DFT results

compound, symmetry, theory, Drude plasma frequency [eV], Fermi-surface rms average of vF [×10⁵ m/s], product of resistivity and mean free path [×10⁻¹⁶ Ω m²], minimum plasma energy ħω_p [eV], largest intraband plasma frequency [eV], ρλ product along the best axis [×10⁻¹⁶ Ω m²]
Y2MgAu3Zn4, P-4m2, r²SCAN, 5.81, 7.47, 11.3, 4.86, 6.23, 9.77